First-principles data

Crystal  Space group  Case  Method  Sommerfeld coefficient γ [mJ/(mol K²)]
silver rhodium selenide (AgRhSe$_{2}$)  R-3m  -  PBEsol+DMFT  0.640
vanadium boride (VB$_{3}$)  C2/m  (001)-oriented surface, 5.5-Å-thick slab  PBEsol+DMFT  1.812